Within DFT-PBEsol, BeCs4As2 in R-3m (lattice fixed to that of Cs4BeP2) is found to have a static dielectric constant of 9.
Within DFT-PBEsol, ordered Ga0.4Al0.6As in R3m (P = 4 GPa) is found to have a static dielectric constant of 12.